DFT results

AgAuTe in No. 216 was studied in r2SCAN meta-GGA, where its electrons per atom (filled shells, Ag 4d) equals 9.9, its band centre from the Fermi level (filled shells, Ag 4d) equals -4.29 eV, its electrons per atom (filled shells, Au 5d) equals 9.7, its band centre from the Fermi level (filled shells, Au 5d) equals -4.67 eV, its electrons per atom (filled shells, Te 5s) equals 1.9 and its band centre from the Fermi level (filled shells, Te 5s) equals -11.92 eV.
Within r2SCAN meta-GGA, ScCoBN in No. 129 is found to have an electrons per atom (filled shells, Sc 3d) of 1.5, a band centre from the Fermi level (filled shells, Sc 3d) of -3.94 eV, an electrons per atom (filled shells, Co 3d) of 7.9, a band centre from the Fermi level (filled shells, Co 3d) of -2.14 eV, an electrons per atom (filled shells, B 2p) of 2.4 and a band centre from the Fermi level (filled shells, B 2p) of -4.68 eV.
C<sub>10</sub>H<sub>16</sub>N<sub>2</sub>O<sub>8</sub>Pd in No. 1 was studied in r2SCAN+rVV10, where its electrons per atom (filled shells, N 2p) equals 4.0, its band centre from the valence band top (filled shells, N 2p) equals -5.86 eV, its electrons per atom (filled shells, H 1s) equals 0.6, its band centre from the valence band top (filled shells, H 1s) equals -5.91 eV, its electrons per atom (filled shells, Pd 4d) equals 8.7 and its band centre from the valence band top (filled shells, Pd 4d) equals -1.34 eV.
Within r2SCAN meta-GGA, CuS2 in Pa-3 is found to have an electrons per atom (filled shells, Cu 3d) of 9.6, a band centre from the Fermi level (filled shells, Cu 3d) of -2.73 eV, an electrons per atom (filled shells, S 3p) of 4.4 and a band centre from the Fermi level (filled shells, S 3p) of -4.45 eV.
Within r2SCAN meta-GGA, LaCu2AlGe in P4/nmm is found to have an electrons per atom (filled shells, Al 3p) of 2.4, a band centre from the Fermi level (filled shells, Al 3p) of -2.77 eV, an electrons per atom (filled shells, Ge 4s) of 1.4, a band centre from the Fermi level (filled shells, Ge 4s) of -8.69 eV, an electrons per atom (filled shells, Ge 4p) of 3.3 and a band centre from the Fermi level (filled shells, Ge 4p) of -2.75 eV.
Within r2SCAN+U, LiMn<sub>3</sub>(HPO<sub>4</sub>)<sub>2</sub>(PO<sub>4</sub>) in No. 15 is found to have an electrons per atom (filled shells, O 2p) of 5.1 and a band centre from the valence band top (filled shells, O 2p) of -4.28 eV.
KMnTc<sub>2</sub>O<sub>8</sub> in No. 164 was studied in r2SCAN meta-GGA, where its electrons per atom (filled shells, O 2p) equals 4.8 and its band centre from the Fermi level (filled shells, O 2p) equals -5.37 eV.
Mn5GeSi2 in Amm2 was studied in r2SCAN meta-GGA, where its electrons per atom (filled shells, Mn 3d) equals 5.8, its band centre from the Fermi level (filled shells, Mn 3d) equals -2.51 eV, its electrons per atom (filled shells, Ge 4s) equals 1.4, its band centre from the Fermi level (filled shells, Ge 4s) equals -9.89 eV, its electrons per atom (filled shells, Ge 4p) equals 3.2 and its band centre from the Fermi level (filled shells, Ge 4p) equals -4.29 eV.